First-principles data

ThZr2Fe9 (space group R-3m), (10-11) slab | r2SCAN | surface energy: 2.26 J/m²
Ti5SiSb2 (space group I4/mcm), (100) slab | r2SCAN | surface energy: 1.48 J/m²
Fe6Si2B (space group P-62m), (21-30) slab | r2SCAN | surface energy: 2.40 J/m²
ScNbO4 (space group Pnc2), (110) surface | r2SCAN | surface energy: 1.37 J/m²
Zr (space group Fm-3m), (331) surface | r2SCAN | surface energy: 1.73 J/m²; vs experiment: Zr (α (hcp), P63/mmc): mean surface energy = 1.9 J/m²
CdIn2GeN4 (space group I-42m), (103) slab | r2SCAN | surface energy: 1.56 J/m²
La2Si7C5N4F2 (space group Cmc2_1), (100) slab | r2SCAN | surface energy: 0.98 J/m²
ZrAl2 (space group Fd-3m), (211) slab | r2SCAN | surface energy: 1.77 J/m²